Computed values

Pd$_{3}$CaSb (Imma, No. 74)
functional: r²SCAN
states at Fermi level with spin-orbit coupling: 0.27 per eV per atom

Ti$_{3}$GeO$_{8}$ (C222, No. 21)
functional: r²SCAN
mean linear thermal expansion at 300 K: 4.8 ppm/K
mean linear thermal expansion from 300 to 1000 K: 6.2 ppm/K
fully quasi harmonic thermal expansion at 300 K: 4.9 ppm/K
mean Gruneisen parameter at 300 K: 1.03
thermal pressure at 300 K: 2.8 MPa/K
zero point swelling: 0.68 % of volume